Computed values

monoclinic RaU(PO4)2 (C2/c) was studied in hybrid DFT (HSE06), where its sizes of the largest moments within atomic spheres (U) equals 1.73 μB.